Cu4 Mn1 Zn1 (P4/mmm, No. 123) by DFT (r2SCAN) -> magnetic moment 0.00 μB per atom
K3 O4 V1 (Pnma, No. 62) by r2SCAN+U -> magnetic moment 0.00 μB per atom
Al5 Ga3 Nb2 Si2 (P321, No. 150) by DFT (PBEsol) -> magnetic moment 0.00 μB per atom
Ga1 Ni1 Sm1 (P-62m, No. 189) by DFT (r2SCAN) (remark: 4f moments left out) -> magnetic moment 0.00 μB per atom
Cr1 Mn2 Se6 (C2/m, No. 12) by r2SCAN+rVV10 -> magnetic moment 0.92 μB per atom
Co5TeO8 (R-3m) by r2SCAN+U+rVV10 -> magnetic moment 0.21 μB per atom
Al2 Co3 Cu1 (P4mm, No. 99), +3% (001) biaxial strain, out-of-plane dimension fixed by PBEsol+SOC -> magnetic moment 0.43 μB per atom
wurtz-stannite Cu2ZnSiS4 by HSEsol -> magnetic moment 0.00 μB per atom
C3 Er2 Mn2 (C2/m, No. 12) by DFT (r2SCAN) (remark: 4f moments left out) -> magnetic moment 0.00 μB per atom
Co2 Ga1 Nb1 (I4/mmm, No. 139) by hybrid DFT (HSE06) -> magnetic moment 0.55 μB per atom; vs measured: Co2 Ga1 Nb1 (Fm-3m): saturation moment per atom = 0.347 μB (at 4.2 or 5 K)
Cu2 Hg1 Se1 Sn1 Te3 (Cm, No. 8) by DFT (r2SCAN) -> magnetic moment 0.00 μB per atom
Pt1 Ti1 V2 (P42/mmc, No. 131) by DFT (r2SCAN) -> magnetic moment 0.00 μB per atom
Co1 Fe1 Ga1 Nb1 (F-43m, No. 216) by DFT (r2SCAN) -> magnetic moment 0.00 μB per atom
Sc2FeIrGa4 (Amm2) by DFT (r2SCAN) -> magnetic moment 0.00 μB per atom
Ga1 Li1 Pd1 (P-3m1, No. 164) by DFT (r2SCAN) -> magnetic moment 0.00 μB per atom
ordered Sc0.5Ga0.5N (Pna21, No. 33) by DFT (r2SCAN) -> magnetic moment 0.00 μB per atom
Mg3 O6 Te1 (P21/c, No. 14) by DFT (r2SCAN) -> magnetic moment 0.00 μB per atom
TlAg2CaCl8 (P2/m) by r2SCAN+rVV10 -> magnetic moment 0.00 μB per atom
Pd5Pt (Cmmm) by DFT (r2SCAN) -> magnetic moment 0.36 μB per atom
spinel Ni2GeO4 by mBEEF -> magnetic moment 0.57 μB per atom
O4 Sn1 W1 (P213, No. 198) by DFT (r2SCAN) -> magnetic moment 0.00 μB per atom
CdIn2SiP4 (I-42m) by hybrid DFT (HSE06) -> magnetic moment 0.00 μB per atom
Cs1 Np1 O6 Os1 (Imma, No. 74) by DFT (r2SCAN) -> magnetic moment 0.00 μB per atom
Co2 Ir1 Ni1 (P-6m2, No. 187), (11-20)-oriented surface, thickness t = 7.8 Å by r2SCAN+rVV10 -> magnetic moment 1.32 μB per atom